The point defect Va_O in triclinic Sc11Nb3O24 (space group P1) (site 1a at 0.47 0.15 0.01, in the growth that favours it most) was studied in r2SCAN with HSE06 band edges (remark: further charges may be stable), where its E_form (EF at midgap) equals -0.68 eV.
Within r2SCAN with HSE06 band edges, the point defect N_O in Ruddlesden-Popper Sr2SnO4 (space group I4/mmm) (site 4c at 0 0.5 0, in the growth that favours it most) (remark: further charges may be stable) is found to have an E_form (EF at midgap) of 2.69 eV.
Within r2SCAN with HSE06 band edges, the point defect Va_Y in orthorhombic Y4N2S3 (space group Pnnm) (site 4g at 0.28 0.16 0, in the growth that favours it most) is found to have an E_form (EF at midgap) of 3.93 eV.
The point defect Al_Ti in monoclinic TiSi2O6 (space group C2/c) (in the growth that favours it most) was studied in r2SCAN with HSE06 band edges, where its E_form (EF at midgap) equals 0.72 eV.
The point defect O_i in orthorhombic Al4SnO7 (space group Pmn21) (in the growth that favours it most) was studied in r2SCAN with HSE06 band edges, where its E_form (EF at midgap) equals 2.97 eV.
Within r2SCAN with HSE06 band edges, the point defect Cl_O in tetragonal ordered Hf0.75Ti0.25O2 (space group I-42m) (site 8i at 0.22 0.22 0.41, in the growth that favours it most) (remark: further charges may be stable) is found to have an E_form (EF at midgap) of 0.92 eV.
Ba on Cs's site in Cs2NaErCl6 (space group Fm-3m) (in the growth that favours it most) was studied in r2SCAN+rVV10 with HSE06 band edges (remark: further charges may be stable), where its E_form (EF at midgap) equals -0.91 eV.
The point defect W_Zn in orthorhombic Zn3WN4 (space group Pmn21) (site 4b at 0.25 0.33 0.5, in equilibrium with the phases into which the crystal would decompose) was studied in r2SCAN with HSE06 band edges, where its E_form (EF at midgap) equals 2.85 eV.
The point defect F_O in triclinic NaAu(IO3)4 (space group P1) (site 1a at 0.85 0.34 0.55, in equilibrium with the phases into which the crystal would decompose) was studied in r2SCAN with HSE06 band edges, where its E_form (EF at midgap) equals 0.30 eV.
The point defect Ni_Cd in orthorhombic HgCd2Se2S (space group Cmc21) (in the growth that favours it most) was studied in r2SCAN+rVV10 with HSE06 band edges, where its E_form (EF at midgap) equals 0.69 eV.
Mg on Li's site in Li2PtH6 (space group Fm-3m) (in equilibrium with the phases into which the crystal would decompose) was studied in r2SCAN with HSE06 band edges, where its E_form (EF at midgap) equals -0.76 eV.
Within r2SCAN with HSE06 band edges, interstitial H in La2WO6 (space group Pmn21) (in the growth that favours it most) is found to have an E_form (EF at midgap) of -0.04 eV.
The point defect In_Cd in monoclinic CdPtGeO5 (space group C2/c) (in equilibrium with the phases into which the crystal would decompose) was studied in r2SCAN with HSE06 band edges (remark: further charges may be stable), where its E_form (EF at midgap) equals 1.70 eV.
Interstitial H in CuZn2AlS4 (space group I-42m) (in the growth that favours it most) was studied in r2SCAN with HSE06 band edges, where its E_form (EF at midgap) equals 2.11 eV.
Within r2SCAN+rVV10 with HSE06 band edges, the point defect Va_Ga in orthorhombic YGaS3 (space group Ama2) (in the growth that favours it most) (remark: further charges may be stable) is found to have an E_form (EF at midgap) of 2.03 eV.
Within r2SCAN+rVV10 with HSE06 band edges, Cd on Al's site in AgCd2AlTe4 (space group I-42m) (in the growth that favours it most) is found to have an E_form (EF at midgap) of 0.21 eV.